Calculations on niobium substituting for tungsten in tungsten dioxydichloride (WO2Cl2) (Pmc21, no. 26) with r²SCAN+rVV10 with HSE06 band edges yield a ZPL energy for electron capture by the 0 charge state of 2.07 eV, a reorganization energy for electron capture by the q = 0 defect of 1.39 eV, an average phonon energy for electron capture in charge state 0 of 36 meV, a lower-bound Huang-Rhys factor for capture of an electron by the defect with charge 0 of 38.9 and an emission peak energy for radiative electron capture in charge state 0 of 0.68 eV. Calculations on Rb2NpSi3O9 (P63/m, no. 176) with HSE06 hybrid DFT yield a theoretical smallest direct band-gap energy Eg,dir of 4.00 eV. Calculations on a neutral vacancy on the platinum sublattice (site 1 of 2) in TaPt3Se8 (P-3m1, no. 164) (36 atoms per supercell, pure elements as reference) with r²SCAN+rVV10 yield a defect formation energy of 3.77 eV. Calculations on ScPSe (Pnma, no. 62) with r2SCAN meta-GGA yield an electric field gradient Vzz at Se of 3.79 ×10²¹ V/m² and a ηQ(Se) of 0.26. Calculations on ordered Hg0.5Cd0.5Te (010) (Pna21, no. 33) with r²SCAN+rVV10 yield a γ_surf of 0.27 J m⁻². With r2SCAN meta-GGA, we obtain for TiNbMnRh (P4mm, no. 99) an electric field gradient Vzz at Rh of 1.28 ×10²¹ V/m² and a ηQ(Rh) of 0.00. With r2SCAN meta-GGA, we obtain for CaIrSn5 (P4/mmm) (remark: metallic, and in good metals electrons carry most of the heat) a B/G of 2.83, a compressional wave velocity of 3.58 km/s, a transverse elastic wave velocity vt of 1.76 km/s, a Debye-averaged speed of sound of 1.97 km/s, a Debye temperature of 203 K and a lower limit of lattice thermal conductivity of 0.47 W m-1 K-1. Calculations on Y4AuTeS2 (P2/m, no. 10) with r2SCAN meta-GGA yield a single-crystal elastic constant C46 of 21.5 GPa. With DFT (PBEsol), we obtain for FePtMn2Ni4 (Amm2) a V/N of 11.7 A^3/atom. With HSE06 hybrid DFT, we obtain for a vacancy on the oxygen site in non-crystalline Si-N-O (40 at.% N and 20 at.% O, balance Si) (average over sites) (remark: this method missed its lab check in oxides; a learned potential made the glass; only 4 of 12 sites gave a value) a vertical CTL (0 → -1) vs. VBM of 4.86 eV and a vertical transition level (0 → -1), depth below the conduction band minimum of -0.26 eV. Calculations on YTiAu4 (P4/mmm, no. 123) with r2SCAN meta-GGA yield an antiferromagnetic transition temperature of 86 K, a T_MFA of 125 K, a Weiss temperature of 112 K and an energy width of the spin-wave spectrum of 132 meV. Calculations on C3H6AgClN4 (Pnma, no. 62) with r²SCAN+rVV10 yield a C–H nearest-neighbor distance of 1.08 Å, a smallest nitrogen–nitrogen separation d_min of 1.29 Å, a C–N nearest-neighbor distance of 1.34 Å, an Ag–C nearest-neighbor distance of 2.08 Å and an Ag–Cl nearest-neighbor distance of 2.38 Å.